First-principles data

r2SCAN run on Zn3Ti2O7 (#36) finished: volume = 10.2 Å³ per atom
r2SCAN run on GdY2Mg3Pd2Ag (Amm2) finished: field gradient Vzz (Gd) = 4.70 ×10²¹ V/m², field gradient's asymmetry (Gd) = 0.49, quadrupole coupling size (Gd) = 144 MHz, highest NQR line (Gd) = 75.0 MHz, field gradient Vzz (Y) = 3.31 ×10²¹ V/m², field gradient's asymmetry (Y) = 0.52